Computed values

Sr3Sc4O9 (R3), temperature: 300 | HSE06 | lattice thermal conductivity along the c axis at 300 K (BTE, HSE06): 2.78 W/m·K
Sr2ZnAsN (P21/m, monoclinic), temperature: 300 | HSE06 | lattice thermal conductivity along the c axis at 300 K (BTE, HSE06): 2.37 W/m·K
CaTi(BO3)2 (R-3, rhombohedral), temperature: 300 | HSE06 | lattice thermal conductivity along the c axis at 300 K (BTE, HSE06): 5.90 W/m·K
AgAl3Sb2Te2 (P-4m2), temperature: 300 | HSE06 | lattice thermal conductivity along the c axis at 300 K (BTE, HSE06): 1.93 W/m·K